Calculations on Ca(OH)2 on PtSeS with HSE06 with r2SCAN's spin-orbit shift yield a computed lower sheet's gap of 2.11 eV and a computed upper sheet's gap of 5.13 eV.